DFT results

r²SCAN+rVV10 run on Li₂B₂O₄(OH)₄ in P2₁/c, no. 14 finished: Cv (T = 50 K) = 19 J/(mol K), Cv (T = 100 K) = 59 J/(mol K), Cv (T = 200 K) = 141 J/(mol K), Cv (T = 298 K) = 203 J/(mol K), Cv (T = 600 K) = 301 J/(mol K), Cv (T = 1000 K) = 344 J/(mol K)
PBEsol+DMFT run on Ti4CO2N in P4/mmm, 1 + 1 superlattice finished: γ_el = 12.600 mJ/(mol K²)
r2SCAN meta-GGA run on V₆RhGa in Pm3̄, no. 200 finished: convex hull distance ΔE_hull = 15 meV/atom, E_coh = 4.84 eV atom⁻¹, density of states at the Fermi energy = 0.99 per eV per atom, band value of the electronic specific heat coefficient = 18.64 mJ/(mol K²), ρ_calc = 7.43 g/cm³
r2SCAN meta-GGA run on eta-W₆Co₆C finished: phonon contribution to the entropy (T = 50 K) = 29 J/(mol K), phonon contribution to the entropy (T = 100 K) = 116 J/(mol K), phonon contribution to the entropy (T = 200 K) = 272 J/(mol K), phonon contribution to the entropy (T = 298 K) = 384 J/(mol K), phonon contribution to the entropy (T = 600 K) = 597 J/(mol K), phonon contribution to the entropy (T = 1000 K) = 759 J/(mol K)
r²SCAN+rVV10 run on Ba6Sb2AsS in P21/c finished: convex hull distance ΔE_hull = 80 meV/atom, E_coh = 3.95 eV atom⁻¹, density of states at the Fermi energy = 0.35 per eV per atom, band value of the electronic specific heat coefficient = 8.2 mJ/(mol K²), ρ_calc = 4.66 g/cm³, formation energy per atom including spin-orbit coupling = -1.439 eV atom⁻¹
r2SCAN meta-GGA run on ZrFe₄B₂ in P4₂/mnm, no. 136 finished: convex hull distance ΔE_hull = 152 meV/atom, E_coh = 5.55 eV atom⁻¹, density of states at the Fermi energy = 0.52 per eV per atom, band value of the electronic specific heat coefficient = 8.61 mJ/(mol K²), ρ_calc = 7.24 g/cm³
r2SCAN meta-GGA run on Ti₃Ta₃Sn₂ in Pmm2, no. 25 finished: convex hull distance ΔE_hull = 72 meV/atom, E_coh = 5.74 eV atom⁻¹, density of states at the Fermi energy = 0.80 per eV per atom, band value of the electronic specific heat coefficient = 15.12 mJ/(mol K²), ρ_calc = 10.45 g/cm³, formation energy per atom including spin-orbit coupling = -0.186 eV atom⁻¹
r2SCAN meta-GGA run on Co₂As in Fm3̄m, no. 225 finished: convex hull distance ΔE_hull = 156 meV/atom, E_coh = 4.09 eV atom⁻¹, density of states at the Fermi energy = 0.51 per eV per atom, band value of the electronic specific heat coefficient = 3.60 mJ/(mol K²), ρ_calc = 8.47 g/cm³; vs observed: Co2As (phase not stated): density = 8.28 g/cm³